- orthorhombic Ta4SiC2 [Cmcm, no. 63], isolated Cr solute atom: GGA-PBEsol enthalpy of solution of Cr 0.13 eV, enthalpy of solution of Cr at saturation 0.61 eV, Cr solute misfit volume ΔV -5.1 Å3